At the DFT-r2SCAN level, TaCuGa in I4/mmm shows an energy above the ground-state hull of 83 meV per atom, an energy of cohesion of 5.07 eV per atom, an electronic density of states at the Fermi level N(EF) of 0.37 per eV per atom, an unrenormalized Sommerfeld coefficient γ0 of 2.58 mJ/(mol K²), a ρ of 11.9 g cm⁻³ and a DFT+SOC formation energy of -0.171 eV per atom. According to DFT-r2SCAN, Ba2InHfO6 in Fm-3m, no. 225 has an energy above the ground-state hull of 67 meV per atom, an energy of cohesion of 5.82 eV per atom, an electronic density of states at the Fermi level N(EF) of 0.55 per eV per atom, an unrenormalized Sommerfeld coefficient γ0 of 13.1 mJ/(mol K²), a ρ of 7.38 g cm⁻³ and a DFT+SOC formation energy of -2.832 eV per atom. According to PBEsol+DMFT, MoWCrPdN in Pmmm, no. 47 has a Sommerfeld constant of 18.025 mJ/(mol K²). According to r2SCAN+rVV10, Si0.74Zr0.16B0.1O1.95 glass (remark: a learned potential made the glass) has a vibrational entropy at 300 K of 1.80 k_B per atom and a zero-point vibrational energy of 101 meV per atom. According to DFT-r2SCAN, Pd5Ge3 in C2/c, no. 15 has an energy above the ground-state hull of 83 meV per atom, an energy of cohesion of 4.43 eV per atom, an electronic density of states at the Fermi level N(EF) of 0.33 per eV per atom, an unrenormalized Sommerfeld coefficient γ0 of 6.16 mJ/(mol K²) and a ρ of 10.05 g cm⁻³. According to r2SCAN, harmonic, rock-salt ScN has a r2SCAN ratio of the top to the bottom of the first phonon gap (1 if gapless) of 1, a zero-point energy (r2SCAN) of 70.9 meV per atom and a r2SCAN vibrational entropy at 298 K of 30.2 J/(mol K). In the lab, ScN (Fm-3m) shows a standard entropy of 29.7 J/(mol K) (298.15 K). At the r2SCAN+rVV10 level, V7Te12 in C2/m shows an energy above the ground-state hull of 135 meV per atom, an energy of cohesion of 3.83 eV per atom, an electronic density of states at the Fermi level N(EF) of 0.25 per eV per atom, an unrenormalized Sommerfeld coefficient γ0 of 11.2 mJ/(mol K²), a ρ of 6.56 g cm⁻³ and a DFT+SOC formation energy of -0.424 eV per atom. At the DFT-r2SCAN level, Ca2MnNi4Ge3 in P-4m2, no. 115 shows an energy above the ground-state hull of 40 meV per atom, an energy of cohesion of 4.24 eV per atom, an electronic density of states at the Fermi level N(EF) of 0.50 per eV per atom, an unrenormalized Sommerfeld coefficient γ0 of 11.8 mJ/(mol K²) and a ρ of 6.05 g cm⁻³. According to PBEsol+DMFT, TiW2MoCo8 in P3m1, no. 156 has a Sommerfeld constant of 80.47 mJ/(mol K²). At the r2SCAN+rVV10 level, MgMn3Te4 in P-4m2, no. 115 shows a vibrational contribution to the entropy at 50 K of 66.4 J/(mol K), a vibrational contribution to the entropy at 100 K of 144.8 J/(mol K), a vibrational contribution to the entropy at 200 K of 259.2 J/(mol K), a vibrational contribution to the entropy at 298 K of 332.8 J/(mol K), a vibrational contribution to the entropy at 600 K of 469.6 J/(mol K) and a vibrational contribution to the entropy at 1000 K of 570.4 J/(mol K). According to PBEsol+DMFT, CaCo2B2O in I4/mmm, no. 139 has a Sommerfeld constant of 1.506 mJ/(mol K²). At the DFT-r2SCAN level, Co3NiP4 in Pm shows an energy above the ground-state hull of 51 meV per atom, an energy of cohesion of 4.51 eV per atom, an electronic density of states at the Fermi level N(EF) of 0.47 per eV per atom, an unrenormalized Sommerfeld coefficient γ0 of 8.80 mJ/(mol K²) and a ρ of 6.50 g cm⁻³. According to r2SCAN+rVV10, amorphous Zr93La7 oxide (remark: a learned potential made the glass) has a vibrational entropy at 300 K of 2.29 k_B per atom and a zero-point vibrational energy of 67.1 meV per atom. According to DFT-r2SCAN, SrMnSi in P4/nmm, no. 129 has an energy above the ground-state hull of 0.0 meV per atom, an energy of cohesion of 3.69 eV per atom, an electronic density of states at the Fermi level N(EF) of 0.03 per eV per atom, an unrenormalized Sommerfeld coefficient γ0 of 0.21 mJ/(mol K²) and a ρ of 4.03 g cm⁻³. According to DFT-r2SCAN, Mg4WRh5 in P4/mmm has an energy above the ground-state hull of 102 meV per atom, an energy of cohesion of 4.59 eV per atom, an electronic density of states at the Fermi level N(EF) of 0.52 per eV per atom, an unrenormalized Sommerfeld coefficient γ0 of 12.2 mJ/(mol K²), a ρ of 9.00 g cm⁻³ and a DFT+SOC formation energy of -0.388 eV per atom. At the DFT-r2SCAN level, NdMg12 in I4/mmm, no. 139 shows a constant-volume heat capacity at 50 K of 79 J/(mol K), a constant-volume heat capacity at 100 K of 195 J/(mol K), a constant-volume heat capacity at 200 K of 280 J/(mol K), a constant-volume heat capacity at 298 K of 303 J/(mol K), a constant-volume heat capacity at 600 K of 318 J/(mol K) and a constant-volume heat capacity at 1000 K of 322 J/(mol K).